At the r²SCAN+rVV10 level, an α-Al (100)/tetragonal NaMgAs (101) stack, lattice match 3 shows a d_min (film–substrate) of 2.67 Å and an interface dipole Δ of 1.50 eV.

According to r²SCAN+rVV10, a cubic Ti2C (110)/cubic RbI (110) stack has a d_min (film–substrate) of 2.81 Å.

According to r²SCAN+rVV10, Fm-3m LaTe(100) on P-4m2 InGaP2(001) [zincblende (100)] has a d_min (film–substrate) of 2.89 Å and an interface dipole Δ of -1.10 eV.

According to r²SCAN+rVV10, a trigonal SiO2 (10-10)/tetragonal ScPO4 (110) stack has a d_min (film–substrate) of 1.68 Å.

According to r²SCAN+rVV10, a cubic Sc3InN (100)/cubic CdTe (110) stack has a d_min (film–substrate) of 2.94 Å and an interface dipole Δ of -0.39 eV.

According to r²SCAN+rVV10, a D022 NbGa3 (112)/orthorhombic AlInN2 (010) [wurtzite (10-10)] stack has a d_min (film–substrate) of 2.01 Å and an interface dipole Δ of 0.563 eV.

According to r²SCAN+rVV10, a body-centered tetragonal In (101)/cubic BAs (111)B stack has a d_min (film–substrate) of 2.29 Å and an interface dipole Δ of -1.14 eV.

According to r²SCAN+rVV10, a L21 Co2FeAl (110)/orthorhombic SrSnO3 (001) stack, lattice match 2 has a d_min (film–substrate) of 1.85 Å and an interface dipole Δ of 0.991 eV.

According to r²SCAN+rVV10, a cubic CoSi (100)/cubic In2O3 (100) stack has a d_min (film–substrate) of 1.67 Å.

According to r²SCAN+rVV10, a cubic Fe (110)/cubic BeS (110) stack has a d_min (film–substrate) of 2.32 Å and an interface dipole Δ of 0.608 eV.

At the r²SCAN+rVV10 level, a cubic Mo3Ga (100)/tetragonal Ba2OTe (001) stack shows a d_min (film–substrate) of 3.01 Å and an interface dipole Δ of 2.35 eV.

At the r²SCAN+rVV10 level, an α-W (100)/monoclinic InNbO4 (010) stack shows a d_min (film–substrate) of 2.05 Å and an interface dipole Δ of 0.610 eV.

According to r²SCAN+rVV10, a hexagonal ZrNi3 (10-10)/tetragonal AgInS2 (110) stack has a d_min (film–substrate) of 2.20 Å and an interface dipole Δ of -0.84 eV.

At the r²SCAN+rVV10 level, a cubic TiRu (100)/cubic InSb (100) stack shows a d_min (film–substrate) of 2.64 Å and an interface dipole Δ of -0.32 eV.

According to r²SCAN+rVV10, Fm-3m HfN(100) on I4/mmm Dy2O2Te(103) has a d_min (film–substrate) of 2.10 Å and an interface dipole Δ of -0.70 eV.

According to r²SCAN+rVV10, an α-Ta (110)/cubic HfPdSn (110) stack has a d_min (film–substrate) of 2.76 Å and an interface dipole Δ of 0.85 eV.

At the r²SCAN+rVV10 level, a SiO2 (101) [I-42d]/cubic GaN (110) stack shows a d_min (film–substrate) of 1.75 Å.

At the r²SCAN+rVV10 level, a monoclinic HfTe3 (001)/antifluorite Rh2P (100) stack shows a d_min (film–substrate) of 2.54 Å and a Φ(HfTe3) − Φ(Rh2P) of 0.349 eV.

At the r²SCAN+rVV10 level, Fddd TiGe2(010) on P-3m1 CaMg2As2(0001) shows a d_min (film–substrate) of 2.51 Å and an interface dipole Δ of 1.31 eV.

According to r²SCAN+rVV10, a 1T-PtTe2 (0001)/rhombohedral UO2F2 (0001) stack has a d_min (film–substrate) of 3.25 Å and an interface dipole Δ of -1.98 eV.

According to r²SCAN+rVV10, P63/mmc Ho(10-11) on F-43m BAs(110) has a d_min (film–substrate) of 2.47 Å and an interface dipole Δ of -1.71 eV.

According to r²SCAN+rVV10, an antifluorite Ir2P (110)/tetragonal SnO2 (110) stack has a d_min (film–substrate) of 1.74 Å and an interface dipole Δ of -1.10 eV.

According to r²SCAN+rVV10, a kagome CoSn (0001)/rhombohedral ZnTiO3 (0001) stack has a d_min (film–substrate) of 2.40 Å and an interface dipole Δ of -0.07 eV.

At the r²SCAN+rVV10 level, a tetragonal W5Si3 (101)/monoclinic Nb2O5 (100) stack shows a d_min (film–substrate) of 1.73 Å and an interface dipole Δ of -0.47 eV.